DFT results

crystal, symmetry, functional, bulk modulus [GPa], experiment
Zr2NbCo2, Immm, r2SCAN, 160, -
MgAl2B28, Cm, r2SCAN, 188, -
Li2SrBi2, P4/nmm, r2SCAN, 32, -
Y3MgIn, Cmcm, r2SCAN, 51, -
Ta5CrRu4, P4/mmm, r2SCAN, 257, -
Ti2CdC MAX phase, -, r2SCAN, 124, -
Y6C2Te3Se, C2/m, r2SCAN, 81, -
Ag2HgGeTeS3, P1, r²SCAN+rVV10, 44, -
zinc-blende ZnSe, F-43m, "r²SCAN, Reuss's bound at 300 K", 63, "bulk modulus = 62 GPa (zincblende, ultrasonic)"
YNb2C3, P-3m1, r2SCAN, 241, -
LiK2BiBr6, R3, PBEsol, 17, -
BeHgCd2S4, R3m, HSE06, 63, -
Nb3Ta2Mo2, R-3m, PET-OMAD-S (machine-learned potential), 183, -
Ti2Nb2N3, I4/mmm, PBEsol, 276, -
GdScO3, Imma, r2SCAN, 167, -
CrFe5C3, P2/m, PBEsol, 250, -